Simulation summary

CeCu2P2 (P-3m1) was studied in DFT-r2SCAN, where its mean energy of the filled phosphorus 3p states measured from the valence band edge equals -3.14 eV.

Fr2AgCmBr6 (Fm-3m) was studied in r2SCAN+rVV10, where its mean energy of the filled bromine 4p states measured from the valence band edge equals -2.03 eV.

Within r2SCAN+rVV10, RbLiNpSe3 (Cmcm) is found to have a mean energy of the filled selenium 4p states measured from the valence band edge of -1.71 eV.

CsCuZrSe3 (Cmcm) was studied in r2SCAN+rVV10, where its mean energy of the filled selenium 4p states measured from the valence band edge equals -3.21 eV.

Within DFT-r2SCAN, Ag2Cr2PS6 (C2/m) is found to have a mean energy of the filled sulfur 3p states measured from the valence band edge of -3.83 eV.